SnHf2S6 in C2/m; vdW-DF3-opt1; volume of the conventional unit cell 402.4 Å³; number of atoms in the cell 18
CoDyEuGe2 in C2/m; PBE+U; unit cell volume 431.4 Å³; number of formula units Z 4
Sn2Au3Ag3 in Pm; SevenNet-0 (machine-learned potential); unit-cell volume 157.8 Å³; number of formula units Z 1
hcp scandium in P63/mmc; vdW-DF3-opt2; unit cell volume 47.50 Å³; number of atoms in the cell 2
chalcopyrite ZnSiP2 in I-42d; r2SCAN+rVV10; cell volume 300.3 Å³; number of atoms in the cell 16; volume per atom 18.77 Å³
Ir4NiV5 in P4/mmm; DFT-r2SCAN; conventional cell volume (Z = 1) 134.3 Å³; volume per atom 13.43 Å³
ZnSrB2O5 in C2; DFT-HSE06; unit cell volume 217.1 Å³; number of atoms in the cell 18
Al2PdCuZr2 in C2/m; SevenNet-l3i5 (machine-learned potential); unit cell volume (Z = 2) 203.0 Å³; volume per atom 16.92 Å³